DFT results

In2Ga3Sb5 (space group C2) by PBE -> unit-cell volume 649.3 Å³, number of formula units Z 2
B1 Co6 Ta2 (space group No. 225) by r²SCAN -> unit-cell volume (36 atoms) 397.1 Å³
Cr1 Cu1 Mn1 O4 (space group No. 74) by PBE+U -> unit-cell volume 310.0 Å³, number of formula units Z 4
N3 Ta1 V1 W1 (space group No. 38) by r²SCAN -> unit-cell volume 119.0 Å³, number of atoms in the cell 12
GdBiF6 (space group P21/m) by r²SCAN -> unit-cell volume (16 atoms) 207.4 Å³
FePb (space group P6/mmm) by LDA -> unit-cell volume 108.8 Å³, number of atoms in the cell 6, volume per atom 18.13 Å³
In2 O1 (space group No. 186) by PBEsol -> unit-cell volume (6 atoms) 115.3 Å³
WMoO6 (space group P4/n) by PBEsol -> unit-cell volume 214.9 Å³, number of atoms in the cell 16
Al1 N3 Sc2 (space group No. 36) by revPBE -> unit-cell volume 303.9 Å³, number of atoms in the cell 24
Eu2 La1 Pb3 Pt3 (space group No. 38) by r²SCAN -> unit-cell volume (18 atoms) 441.7 Å³, volume per atom 24.54 Å³
ordered K0.5Li0.5BeAs (space group No. 164) by PET-OMAD-S+D3(BJ) (machine-learned potential) (remark: doubtful: it relaxed to a cell whose proportions differ from the given one's by over 8%) -> unit-cell volume (6 atoms) 98.32 Å³
CaMg2Sb2 (space group P-3m1) by WC -> unit-cell volume (5 atoms) 140.1 Å³
Hg1 S1 (space group No. 15) by r2SCAN+rVV10 -> unit-cell volume 381.9 Å³, number of formula units Z 8, volume per atom 23.87 Å³
Y2MgIr2 (space group Immm) by r²SCAN -> unit-cell volume (10 atoms) 209.1 Å³
ordered Mg0.375Zn0.625O (space group No. 6) by PBE -> unit-cell volume 205.9 Å³, number of atoms in the cell 16
Y2InGe2 (space group P4/mbm) by r²SCAN -> unit-cell volume (Z = 2) 228.1 Å³